compound & symmetry & method & remark & result \\
\hline
Sn3 Zr1 & No. 63 & r2SCAN & - & interband ε2 (3 eV) 20; interband ε2 (5 eV) 9.0 \\
CaP & P-6m2 & r2SCAN & - & largest shear thickness coupling k2 2.4 %; largest clamped film e31f 0.38 C/m²; largest harvesting figure 1.6 GPa \\
Pd3Y on amorphous HfO2 & - & r2SCAN & a learned potential made the glass; this method failed a lab check: effective work function on HfO₂ & effective work function 3.876 eV \\
Al3 La2 Pt4 Zn1 & No. 115 & r2SCAN & - & nearest neighbours (Pt–Al) 2.50 Å; nearest neighbours (Pt–Zn) 2.57 Å; nearest neighbours (La–Pt) 3.31 Å \\
Na4 S5 U1 & No. 87 & r2SCAN & - & volume 22.2 Å³/atom \\
ZrSSe/WS$_{2}$ van der Waals heterostructure & - & r2SCAN+rVV10 with HSE06 band edges & this method failed a lab check: barrier for holes & hole barrier from the lower sheet into the upper 0.442 eV \\
Ir1 Pt1 & No. 129 & r2SCAN & - & permittivity at 633 nm (ε1) -28; permittivity at 633 nm (ε2) 28 \\
Ga1 Pt1 Rh3 & No. 15 & r2SCAN & - & resistivity times mean free path along worst axis 17.1 ×10⁻¹⁶ Ω m² \\